DFT results

| crystal | symmetry | system | method | remark | result |
|---|---|---|---|---|---|
| fluoro-tremolite Ca₂Mg₅Si₈O₂₂F₂ | - | mobile holes (h⁺) | r²SCAN + SOC | - | Seebeck coefficient at 600 K (doping 1e+18 per cm³) 741 μV/K; Seebeck coefficient at 600 K (doping 1e+19 per cm³) 543 μV/K; Seebeck coefficient at 600 K (doping 1e+20 per cm³) 344 μV/K; Seebeck coefficient at 600 K (doping 1e+21 per cm³) 146 μV/K |
| stannite-type Cu₂ZnSiTe₄ | - | mobile holes (h⁺) | r²SCAN + SOC | The undoped crystal's own electrons and holes change the coefficient by 10 μV/K or more up to 10¹⁹ per cm³ at 600 K and up to 10¹⁹ at 900 K, and the second set's often at heavier doping and lower temperature too. Those values, of which some even have their sign reversed, hang on the gap, and on giving electrons and holes the same relaxation time. r2SCAN usually makes a gap too narrow. HSE06 gives these bands a gap of 0.84 eV | Seebeck coefficient at 600 K (doping 1e+18 per cm³) 141 μV/K; Seebeck coefficient at 600 K (doping 1e+19 per cm³) 330 μV/K; Seebeck coefficient at 600 K (doping 1e+20 per cm³) 168 μV/K; Seebeck coefficient at 600 K (doping 1e+21 per cm³) 70 μV/K |
| KYGeS₄ | P2₁, no. 4 | electron carriers | HSE06 + SOC | - | Seebeck coefficient at 600 K (doping 1e+18 per cm³) -679 μV/K; Seebeck coefficient at 600 K (doping 1e+19 per cm³) -481 μV/K; Seebeck coefficient at 600 K (doping 1e+20 per cm³) -285 μV/K; Seebeck coefficient at 600 K (doping 1e+21 per cm³) -97 μV/K |
| beta-tellurium dioxide | Pbca, no. 61 | mobile holes (h⁺) | HSE06 + SOC | - | Seebeck coefficient at 600 K (doping 1e+18 per cm³) 596 μV/K; Seebeck coefficient at 600 K (doping 1e+19 per cm³) 399 μV/K; Seebeck coefficient at 600 K (doping 1e+20 per cm³) 209 μV/K; Seebeck coefficient at 600 K (doping 1e+21 per cm³) 65 μV/K |
| Zr2NiRuBi2 | I-42d | electrons | r²SCAN + SOC | The undoped crystal's own electrons and holes change the coefficient by 10 μV/K or more up to 10¹⁸ per cm³ at 600 K and up to 10¹⁹ at 900 K, and the second set's often at heavier doping and lower temperature too. Those values hang on the gap, and on giving electrons and holes the same relaxation time. HSE06 gives these bands a gap of 0.67 eV | Seebeck coefficient at 600 K (doping 1e+18 per cm³) -414 μV/K; Seebeck coefficient at 600 K (doping 1e+19 per cm³) -407 μV/K; Seebeck coefficient at 600 K (doping 1e+20 per cm³) -220 μV/K; Seebeck coefficient at 600 K (doping 1e+21 per cm³) -74 μV/K |
| Ba₂SrS₃ | P-3m1, no. 164 | mobile holes (h⁺) | HSE06 + SOC | - | Seebeck coefficient at 600 K (doping 1e+18 per cm³) 692 μV/K; Seebeck coefficient at 600 K (doping 1e+19 per cm³) 495 μV/K; Seebeck coefficient at 600 K (doping 1e+20 per cm³) 304 μV/K; Seebeck coefficient at 600 K (doping 1e+21 per cm³) 152 μV/K |
| beta-NaFeO2-type magnesium tin nitride | - | electron carriers | r²SCAN + SOC | - | Seebeck coefficient at 600 K (doping 1e+18 per cm³) -370 μV/K; Seebeck coefficient at 600 K (doping 1e+19 per cm³) -184 μV/K; Seebeck coefficient at 600 K (doping 1e+20 per cm³) -59 μV/K |
| Ba₂ZnF₆ | I4/mmm, no. 139 | mobile holes (h⁺) | r²SCAN + SOC | - | Seebeck coefficient at 600 K (doping 1e+18 per cm³) 835 μV/K; Seebeck coefficient at 600 K (doping 1e+19 per cm³) 636 μV/K; Seebeck coefficient at 600 K (doping 1e+20 per cm³) 438 μV/K; Seebeck coefficient at 600 K (doping 1e+21 per cm³) 235 μV/K |
| BeGeN2 | I-42d | holes | HSE06 + SOC | - | Seebeck coefficient at 600 K (doping 1e+18 per cm³) 709 μV/K; Seebeck coefficient at 600 K (doping 1e+19 per cm³) 511 μV/K; Seebeck coefficient at 600 K (doping 1e+20 per cm³) 316 μV/K; Seebeck coefficient at 600 K (doping 1e+21 per cm³) 140 μV/K |
| Sr₂AlSiP | P2₁/m, no. 11 | mobile holes (h⁺) | r²SCAN + SOC | The undoped crystal's own electrons and holes change the coefficient by 10 μV/K or more up to 10¹⁸ per cm³ at 600 K and up to 10¹⁹ at 900 K, and the second set's often at heavier doping and lower temperature too. Those values hang on the gap, and on giving electrons and holes the same relaxation time. r2SCAN usually makes a gap too narrow. HSE06 gives these bands a gap of 0.73 eV | Seebeck coefficient at 600 K (doping 1e+18 per cm³) 258 μV/K; Seebeck coefficient at 600 K (doping 1e+19 per cm³) 318 μV/K; Seebeck coefficient at 600 K (doping 1e+20 per cm³) 148 μV/K; Seebeck coefficient at 600 K (doping 1e+21 per cm³) 31 μV/K |
| Rb2PtTe2 | Immm | holes | HSE06 + SOC | - | Seebeck coefficient at 600 K (doping 1e+18 per cm³) 663 μV/K; Seebeck coefficient at 600 K (doping 1e+19 per cm³) 466 μV/K; Seebeck coefficient at 600 K (doping 1e+20 per cm³) 276 μV/K; Seebeck coefficient at 600 K (doping 1e+21 per cm³) 133 μV/K |
| AuAlTe | C2/m, no. 12 | electron carriers | r²SCAN + SOC | The undoped crystal's own electrons and holes change the coefficient by 10 μV/K or more up to 10²¹ per cm³ at 300 K, up to 10²¹ at 600 K and up to 10²¹ at 900 K, and the second set's often at heavier doping and lower temperature too. Those values hang on the overlap, and on giving electrons and holes the same relaxation time. r2SCAN can close a real gap. HSE06 gives these bands no gap | Seebeck coefficient at 600 K (doping 1e+18 per cm³) -13 μV/K; Seebeck coefficient at 600 K (doping 1e+19 per cm³) -14 μV/K; Seebeck coefficient at 600 K (doping 1e+20 per cm³) -22 μV/K; Seebeck coefficient at 600 K (doping 1e+21 per cm³) -49 μV/K |